Calculations on NbPCl (P-6m2) with vdW-DF-C09 yield a unit-cell volume of 223.5 Å³ and a number of atoms in the cell of 12. Calculations on tetragonal Y<sub>3</sub>Ni<sub>2</sub>Cu (P4/mmm) with DFT-r2SCAN yield a conventional cell volume (6 atoms) of 118.0 Å³. Calculations on rhombohedral CoNiAl<sub>6</sub> (R3m) with DFT-r2SCAN yield a cell volume (hexagonal axes, Z = 3) of 344.5 Å³. Calculations on orthorhombic LaSnS<sub>3</sub> (Pnma) with DFT-r2SCAN yield a conventional cell volume of 455.4 Å³ and a number of formula units Z of 4. With DFT-PBE, we obtain for ZrPd2Zn (Fm-3m) a cell volume V (16 atoms) of 266.9 Å³. Calculations on trigonal ordered Si<sub>1.5</sub>Sn<sub>0.5</sub>C (P3m1) with DFT-HSE06 yield a unit-cell volume (12 atoms) of 181.7 Å³ and a volume per atom of 15.14 Å³. Calculations on orthorhombic NiIn<sub>3</sub> (Immm) with DFT (LDA) yield a unit cell volume of 158.1 Å³, a number of formula units Z of 2 and a volume per atom of 19.77 Å³. With DFT-r2SCAN, we obtain for tetragonal ordered Sn<sub>0.025</sub>Ge<sub>0.625</sub>Si<sub>0.35</sub> (P-4) a unit cell volume (40 atoms) of 880.0 Å³. Calculations on tetragonal BeF<sub>2</sub> (beryllium difluoride) (P4<sub>2</sub>/nmc) with r²SCAN+rVV10 yield a cell volume of 55.08 Å³ and a number of formula units Z of 2. Calculations on orthorhombic BaCdPt<sub>2</sub>In (F222) with DFT-HSE06 yield a unit cell volume of 483.1 Å³, a number of formula units Z of 4 and a volume per atom of 24.16 Å³. With DFT-PBEsol, we obtain for orthorhombic ordered In<sub>0.75</sub>Al<sub>0.25</sub>P<sub>0.5</sub>Sb<sub>0.5</sub> (Cmm2) a conventional cell volume of 453.1 Å³ and a number of atoms in the cell of 16. With DFT-PBEsol, we obtain for Cu2AsCl (P3m1) a unit cell volume (4 atoms) of 66.21 Å³. With WC, we obtain for cubic CrCu<sub>2</sub>In (Fm-3m) a cell volume V of 229.0 Å³ and a number of atoms in the cell of 16. With r²SCAN+rVV10, we obtain for tetragonal MgI<sub>2</sub> (magnesium diiodide) (I-42d) a volume of the conventional unit cell (12 atoms) of 481.3 Å³. Calculations on orthorhombic Cu<sub>2</sub>InBSe<sub>4</sub> (Aem2) with DFT-PBEsol (remark: doubtful: it relaxed to a cell whose proportions differ from the given one's by over 8%) yield a unit-cell volume of 648.0 Å³ and a number of atoms in the cell of 32. Calculations on orthorhombic Li<sub>2</sub>MgI<sub>4</sub> (Cmmm) with DFT (LDA) yield a unit cell volume (Z = 2) of 397.7 Å³.